Computed values

According to r2SCAN, cubic CoZn<sub>3</sub> (Pm-3m) has a maximum on-site magnetic moment of 1.52 Bohr magnetons, a volume magnetization μ<sub>0M</sub> of 0.00 T, an absolute DOS spin polarization at E<sub>F</sub> of 0.0 % and an energetic preference for ferromagnetism over the lowest-lying alternative ordering of -8.9 meV per magnetic atom.

According to r2SCAN, fcc Cu has an intrinsic resistivity at 300 K of 1.7 uOhm cm. In the lab, Cu (Fm-3m) shows a resistivity of 1.72 μΩ cm (fcc, 293 K).

At the r2SCAN+rVV10 level, monoclinic Ba(OH)<sub>2</sub> (P2<sub>1</sub>) shows a density of 4.73 g/cc and a cohesive energy per atom of 4.48 eV atom⁻¹. Measurements on Ba(OH)2 (phase not stated) find a density of 4.5 g/cm³ (powder, relative density).

According to HSE06, MgHgPO4 (P-1) has a computed band-gap energy of 4.10 eV.